Ca2Rh4Sn3Ge (space group P-4m2) by r²SCAN → ρλ along the worst axis 41.5 ×10⁻¹⁶ Ω m²
Mo2CoPt (space group Pmm2) by r²SCAN → ρλ along the worst axis 16.7 ×10⁻¹⁶ Ω m²
Nb2W2Mo3 (space group C2/m) by r²SCAN → ρλ along the worst axis 9.94 ×10⁻¹⁶ Ω m²
Au6Ga2Ge (space group C2/m) by r²SCAN → ρλ along the worst axis 14.5 ×10⁻¹⁶ Ω m²
Sc3Ru2Ir (space group P4/mmm) by r²SCAN → ρλ along the worst axis 9.32 ×10⁻¹⁶ Ω m²
Co2Sn3 (space group P63/mmc) by r²SCAN → ρλ along the worst axis 172 ×10⁻¹⁶ Ω m²
Y6C2AsSe3 (space group C2/m) by r²SCAN → ρλ along the worst axis 51.6 ×10⁻¹⁶ Ω m²
Pd2CuAu3 (space group Cmmm) by r²SCAN → ρλ along the worst axis 13.7 ×10⁻¹⁶ Ω m²
Sr8In2P (space group C2/m) by r²SCAN → ρλ along the worst axis 152 ×10⁻¹⁶ Ω m², spin polarization of the current -5 %
Ta3Si2 (space group P4/mbm) by r²SCAN → ρλ along the worst axis 22.6 ×10⁻¹⁶ Ω m²
NbVB4 (space group P6/mmm) by r²SCAN → ρλ along the worst axis 7.64 ×10⁻¹⁶ Ω m²
Y3Mg7Ru (space group P63/mmc) by r²SCAN → ρλ along the worst axis 26.9 ×10⁻¹⁶ Ω m²
Eu2FeVO6 (space group P21/c) by r2SCAN+U → ρλ along the worst axis 103 ×10⁻¹⁶ Ω m², spin polarization of the current 100 %
ErPtAl (space group Pnma) by r²SCAN → ρλ along the worst axis 26.3 ×10⁻¹⁶ Ω m²
MnTeS (space group P2/m) by r2SCAN+rVV10 → ρλ along the worst axis 46.9 ×10⁻¹⁶ Ω m², spin polarization of the current 45 %
TiPd3Al (space group Cmcm) by r²SCAN → ρλ along the worst axis 42.0 ×10⁻¹⁶ Ω m²
LuAgSi (space group P-62m) by r²SCAN → ρλ along the worst axis 105 ×10⁻¹⁶ Ω m²
Sc6SnSi2Se3 (space group C2/m) by r²SCAN → ρλ along the worst axis 54.6 ×10⁻¹⁶ Ω m²
BaAu6Ge4 (space group P1) by r²SCAN → ρλ along the worst axis 31.7 ×10⁻¹⁶ Ω m²
La3Mg3IrPd2 (space group P-62m) by r²SCAN → ρλ along the worst axis 25.9 ×10⁻¹⁶ Ω m²
IrAg2Zn8 (space group Immm) by r²SCAN → ρλ along the worst axis 20.8 ×10⁻¹⁶ Ω m²
LaAs3 (space group C2/m) by r²SCAN → ρλ along the worst axis 126 ×10⁻¹⁶ Ω m²
MnSnTe2 (space group R-3m) by r2SCAN+rVV10 → ρλ along the worst axis 373 ×10⁻¹⁶ Ω m²
Hf2ZrNi2Pt2As4 (space group Pm) by r²SCAN → ρλ along the worst axis 147 ×10⁻¹⁶ Ω m²
Mn5FeCo4 (space group P4/mmm) by r²SCAN → ρλ along the worst axis 22.9 ×10⁻¹⁶ Ω m², spin polarization of the current 39 %
BaPd2P4 (space group I4/mmm) by r²SCAN → ρλ along the worst axis 38.7 ×10⁻¹⁶ Ω m²
Sr3LaPt8 (space group R3m) by r²SCAN → ρλ along the worst axis 12.2 ×10⁻¹⁶ Ω m²
Y2AlGe2 (space group P4/mbm) by r²SCAN → ρλ along the worst axis 26.3 ×10⁻¹⁶ Ω m²
LaSc5Ru4 (space group P4/mmm) by r²SCAN → ρλ along the worst axis 30.5 ×10⁻¹⁶ Ω m²
Sc2Zr4N3S3 (space group C2/c) by r²SCAN → ρλ along the worst axis 32.3 ×10⁻¹⁶ Ω m²
Y3Pd3InAl2 (space group Amm2) by r²SCAN → ρλ along the worst axis 19.1 ×10⁻¹⁶ Ω m²
Ni6GaB2 (space group Immm) by r²SCAN → ρλ along the worst axis 25.3 ×10⁻¹⁶ Ω m²